Calculated properties

| Crystal | Space group | Method | Remark | Result |
|---|---|---|---|---|
| AlInN2 | No. 160 | PET-OMAD-S (machine-learned potential) | - | volume of the unit cell (hexagonal axes, 24 atoms) 310.3 Å³ |
| GaAuScLi | No. 216 | DFT (LDA) | - | unit-cell volume 247.5 Å³; number of formula units Z 4 |
| β-AgI | No. 186 | DFT-r2SCAN | - | unit cell volume (4 atoms) 142.3 Å³; volume per atom 35.57 Å³ |
| HfRh3 | Pm-3m | B3LYP | - | unit cell volume (Z = 1) 62.12 Å³ |
| SnWO4 | P21/c | DFT-r2SCAN | - | unit-cell volume 686.9 Å³; number of formula units Z 8 |
| Sn2TiO6 | No. 60 | r²SCAN+rVV10 | - | volume of the unit cell (36 atoms) 403.6 Å³ |
| TaWC2 | No. 44 | DFT-PBEsol | - | volume of the unit cell (8 atoms) 86.19 Å³ |
| titanite-type MnSi2O5 | - | DFT-HSE06 | - | unit-cell volume 312.3 Å³; number of atoms in the cell 32; volume per atom 9.760 Å³ |
| Au2CaBaSb2 | No. 12 | SevenNet-0 (machine-learned potential) | - | volume of the unit cell (12 atoms) 344.4 Å³ |
| Ta2MnB2 | P4/mbm | DFT-r2SCAN | - | unit cell volume (10 atoms) 112.0 Å³ |
| W4YB | No. 119 | DFT-r2SCAN | - | unit cell volume 2353 Å³; number of atoms in the cell 144 |
| MnCo4AgTe2Se6 | No. 160 | DFT-PBEsol | - | volume of the unit cell (hexagonal axes, 42 atoms) 796.7 Å³ |
| Gd3ScO | Pm-3m | DFT-r2SCAN | not the ground state | unit cell volume 122.3 Å³; number of atoms in the cell 5 |
| Sn3Li2O7 | No. 62 | r²SCAN+rVV10 | - | unit cell volume 590.4 Å³; number of formula units Z 4 |
| WMoGe2Si2 | No. 109 | PET-OMat-S (machine-learned potential) | - | conventional cell volume (24 atoms) 347.8 Å³; volume per atom 14.49 Å³ |
| Tl2BiAsSnS6 | P3 | DFT-r2SCAN | - | volume of the conventional unit cell 298.9 Å³; number of formula units Z 1; volume per atom 27.17 Å³ |
| Ni2TaPO7 | Cm | r²SCAN+rVV10 | not the ground state | unit cell volume 256.6 Å³; number of atoms in the cell 22 |
| Be3CS | No. 156 | PET-MAD-S 1.6+D3(BJ) (machine-learned potential) | doubtful: it relaxed to a cell whose proportions differ from the given one's by over 8% | unit cell volume 56.67 Å³; number of formula units Z 1 |
| BiTl2AsCl8 | No. 71 | AM05 | - | cell volume V (Z = 2) 801.0 Å³ |
| Al6NbHf | No. 123 | DFT-r2SCAN | - | unit cell volume 131.0 Å³; number of atoms in the cell 8 |
| Sn3TiO8 | No. 156 | DFT-PBEsol | - | cell volume V (12 atoms) 332.0 Å³ |
| TaMnO2Se2 | No. 65 | DFT-PBEsol | - | volume of the unit cell (12 atoms) 194.4 Å³ |
| Zn4TeS3 | No. 215 | DFT-PBEsol | - | unit cell volume 174.0 Å³; number of atoms in the cell 8 |
| PbLa2NiO6 | P21/c | DFT-r2SCAN | - | unit cell volume (Z = 2) 271.0 Å³ |
| Al3ScN4 | No. 6 | PET-MAD-S 1.6 (machine-learned potential) | - | volume of the unit cell (8 atoms) 90.77 Å³; volume per atom 11.35 Å³ |
| PbSi7 | No. 38 | DFT-PBEsol | - | unit cell volume 352.2 Å³; number of formula units Z 2 |
| HgMn2MgTe4 | No. 6 | PET-OMat-S (machine-learned potential) | not the ground state | unit cell volume 270.1 Å³; number of formula units Z 1 |
| Ca2LaTaO6 | I4/m | DFT-PBE | - | unit-cell volume (20 atoms) 296.0 Å³ |
| Ni7Fe2Mn5 | No. 123 | DFT-r2SCAN | - | unit cell volume 170.7 Å³; number of atoms in the cell 14 |
| SnZn2SiN4 | No. 82 | DFT-HSE06 | - | cell volume V 188.2 Å³; number of atoms in the cell 16; volume per atom 11.76 Å³ |
| Zn2ScSbO6 | No. 146 | DFT-r2SCAN | - | unit-cell volume (hexagonal axes, 30 atoms) 332.6 Å³; volume per atom 11.09 Å³ |
| TiHfZr2Pb4O12 | No. 38 | MACE-MPA-0 (machine-learned potential) | - | unit cell volume 585.0 Å³; number of atoms in the cell 40; volume per atom 14.62 Å³ |